Simulation summary

Crystal; Symmetry; Case; Functional; Electronic specific heat coefficient [mJ/(mol K²)]
hexagonal Ni₃Co; P6̄m2; +1% biaxial strain parallel to (0001); PBEsol+DMFT; 74.08
tetragonal Fe₃MnHf₄; P4/mmm; pressurized to 8 GPa; PBEsol+DMFT; 17.808
MnAl2Ge; -; (001) film, about 8 Å thick (on the ordered crystal's own axes); PBEsol+DMFT; 9.760
tetragonal NiCoFeMn; I4̄m2; -; PBEsol+DMFT; 70.40
Ti5ZnGa2; I4/mmm; -; PBEsol+DMFT; 25.160
monoclinic AlCoLa; C2/m; (010) face, film thickness 4.4 Å; PBEsol+DMFT; 6.291
ZrTi3N4; I4/mmm; -; PBEsol+DMFT; 10.016
orthorhombic CoIrCaSi₂; F222; F222 atomic arrangement; PBEsol+DMFT; 4.680